Computed values

* Fm$\bar{3}$m strontium oxide (100)/Fm$\bar{3}$m potassium fluoride (100) heterojunction: r2SCAN+rVV10 with HSE06 band edges band offset VBM(SrO) − VBM(KF) 3.48 eV, band offset CBM(SrO) − CBM(KF) -0.146 eV